Ge2GaSbTe5 (Cm) by PET-OMat-S (machine-learned potential) -> cell volume 590.3 Å³, number of atoms in the cell 18, volume per atom 32.80 Å³
Na2Li3N15 (C2/m) by r2SCAN -> cell volume 482.0 Å³, number of formula units Z 2
Zr12Li23N23 (P1) by r2SCAN -> cell volume (58 atoms) 607.8 Å³
Ga7AlGe4O20 (P2) by r2SCAN -> cell volume 391.3 Å³, number of atoms in the cell 32
GaSc7N8 (Cmmm) by r2SCAN+rVV10 -> cell volume (32 atoms) 355.1 Å³, volume per atom 11.10 Å³
Hg2Cd3S5 (Imm2) by LDA -> cell volume 487.6 Å³, number of atoms in the cell 20, volume per atom 24.38 Å³
NiRh2Pt2 (I4/mmm) by r2SCAN -> cell volume (10 atoms) 138.0 Å³, volume per atom 13.80 Å³
α-trititanium pentaoxide by r2SCAN -> cell volume (32 atoms) 369.3 Å³, volume per atom 11.54 Å³
AgAu2Sn (F-43m) by PBEsol -> cell volume (16 atoms) 298.3 Å³
cubic spinel zinc indate by PBE+D3 -> cell volume 724.6 Å³, number of formula units Z 8
MgAu4Zn2In (R-3m) by r2SCAN -> cell volume (hexagonal axes) 412.8 Å³, number of formula units Z 3
InScN2 (R-3m) by r2SCAN -> cell volume (hexagonal axes) 144.9 Å³, number of atoms in the cell 12
Rh3MnHf4 (P4/mmm) by MACE-MPA-0 (machine-learned potential) -> cell volume (Z = 1) 136.2 Å³
AuKRbAs (Ama2) by PBEsol -> cell volume (16 atoms) 485.6 Å³
strontium metagermanate (Pm-3m) by PBEsol -> cell volume 55.20 Å³, number of formula units Z 1
HfZnO3 (R-3) by PBEsol0 -> cell volume (hexagonal axes) 338.6 Å³, number of formula units Z 6
Sn2AuPdSr (P4/nmm) by PBEsol -> cell volume 234.5 Å³, number of formula units Z 2, volume per atom 23.45 Å³
MgZnSn2P3Sb (P1) by SevenNet-0 (machine-learned potential) -> cell volume (8 atoms) 211.0 Å³
B2 TiAu by PBEsol -> cell volume (2 atoms) 33.65 Å³, volume per atom 16.82 Å³
AuCuY2Mg3 (Amm2) by LDA -> cell volume (Z = 2) 306.2 Å³
Sn6Ti6Zr (P6/mmm) by r2SCAN -> cell volume (13 atoms) 265.5 Å³, volume per atom 20.42 Å³
SnTiPb2O6 (Pmm2) by PBEsol -> cell volume (10 atoms) 131.5 Å³
delafossite silver indium oxide (R-3m) by rMS-RPBEl -> cell volume (hexagonal axes, 12 atoms) 182.8 Å³, volume per atom 15.24 Å³
AlScBa2O5 (Cm) by r2SCAN -> cell volume (54 atoms) 841.3 Å³